[r2SCAN+rVV10] 2H-NbTe2: hydrostatic bulk modulus = 24.9 GPa